First-principles data

r2SCAN, harmonic, at constant volume run on Sc2O2S [P63/mmc] finished: harmonic phonon specific heat Cph at 298 K using the r2SCAN functional = 99.5 J/(mol K)
r2SCAN, harmonic, at constant volume run on cubic perovskite BaSnO₃ finished: harmonic phonon specific heat Cph at 298 K using the r2SCAN functional = 103.0 J/(mol K)
r2SCAN, harmonic, at constant volume run on MgGeO₃ ilmenite finished: harmonic phonon specific heat Cph at 298 K using the r2SCAN functional = 87.5 J/(mol K)
r2SCAN+rVV10, harmonic, at constant volume run on Zn₃BeTe₄ [P-43m, #215] finished: harmonic phonon specific heat Cph at 298 K using the r2SCAN functional = 186.4 J/(mol K)
r2SCAN, harmonic, at constant volume run on TiTa₂W₂B₄C₃ [P-6m2, #187] finished: harmonic phonon specific heat Cph at 298 K using the r2SCAN functional = 194 J/(mol K)
r2SCAN+rVV10, harmonic, at constant volume run on Ag₄CuI₅ [C2/m, #12] finished: harmonic phonon specific heat Cph at 298 K using the r2SCAN functional = 246 J/(mol K)
r2SCAN, harmonic, at constant volume run on PaCF [R-3m, #166] finished: harmonic phonon specific heat Cph at 298 K using the r2SCAN functional = 60.9 J/(mol K)
r2SCAN, harmonic, at constant volume run on La₄Cu₂Te₃ [C2/m, #12] finished: harmonic phonon specific heat Cph at 298 K using the r2SCAN functional = 219.6 J/(mol K)